First-principles data

Compound	Space group	Theory	Volume of the conventional unit cell [Å³]	Number of atoms in the cell
Er3Co4Ga4	No. 217	DFT-r2SCAN	376.4	22